CuAgCl6 [R-3], external pressure of 4.5 GPa
functional: PBEsol
reflectance at 589 nm: 55.56 %
refractive index at a wavelength of 589 nm: 1.293
extinction coefficient k at 589 nm: 2.526
refractive index at a wavelength of 193 nm: 2.056
extinction coefficient k at 193 nm: 0.335

VThO3 [Pnma]
functional: r²SCAN+U
atomic volume: 12.7 Å3/atom

Cd8S2Te3Se3 [P1]
functional: vdW-DF-C09
E_f: -0.48 eV per atom

CuCd2P2O8 [P-1]
functional: HSE06
size of the largest magnetic moment inside any copper atomic sphere: 0.76 μB

TaGe2 (tantalum digermanide) [P6222]
functional: r²SCAN+rVV10
net magnetic moment μ: 0.00 μB per atom

W15MnB16 [C2], (100) surface
functional: r2SCAN
workfunction: 4.59 eV

gunningite (ZnSO4·H2O)
functional: r2SCAN
n(O 2p) per atom summed over filled states: 5.0
DOS-weighted average of E − E_VBM over occupied O 2p states: -3.45 eV

Ti3Hf [Pmmn]
functional: r2SCAN
Hf 5d projected DOS at the Fermi level (states/eV per Hf atom): 0.41
Ti 3d projected DOS at the Fermi level (states/eV per Ti atom): 0.87